First-principles data

## orthorhombic Au<sub>4</sub>Ge<sub>2</sub>La (Cmmm)
DFT (r2SCAN) results
density: 12.7 g/cm³

## GaPoBr (P21/c), Mg on Ga's site
r2SCAN+rVV10 with HSE06 band edges results
remark: further charges may be stable
transition level above valence band (0/-1): 0.89 eV
transition level below conduction band (0/-1): 1.31 eV

## orthorhombic IrNd<sub>2</sub> (Pnma), neutral Ir vacancy, Ir-rich
DFT (r2SCAN) results
defect formation energy: 2.61 eV

## monoclinic As<sub>2</sub>BaP (C2/m), valence-band holes
r2SCAN+SOC results
remark: The undoped crystal's own electrons and holes change the coefficient by 10 μV/K or more up to 10¹⁸ per cm³ at 600 K and up to 10¹⁹ at 900 K, and the second set's often at heavier doping and lower temperature too. Those values, of which some even have their sign reversed, hang on the gap, and on giving electrons and holes the same relaxation time. r2SCAN usually makes a gap too narrow. HSE06 gives these bands a gap of 0.91 eV
highest power factor over relaxation time (300 K): 6.3 ×10¹⁰ W/(m K² s)
highest power factor over relaxation time (600 K): 16 ×10¹⁰ W/(m K² s)
highest power factor over relaxation time (900 K): 25 ×10¹⁰ W/(m K² s)

## orthorhombic AlAsIn<sub>3</sub>N<sub>3</sub> (Pmm2)
DFT (r2SCAN) results
energy of formation: -0.22 eV per atom

## glassy Ga<sub>0.13</sub>Se<sub>0.87</sub>
r2SCAN+rVV10 results
remark: a learned potential made the glass; this method failed its lab check; its conductivities tend to be low
Allen-Feldman thermal conductivity (600 K): 0.147 W/(m K)

## hexagonal BNi<sub>4</sub>Tm (P6/mmm)
DFT (r2SCAN) results
absorption of a small sphere in water (400 to 700 nm): 16 μm²/μm³
absorption of a small sphere in water (700 to 1350 nm): 4.5 μm²/μm³

## cubic Ta<sub>2</sub>TcW(111) (Fm-3m)
DFT (r2SCAN) results
surface energy: 3.52 J/m²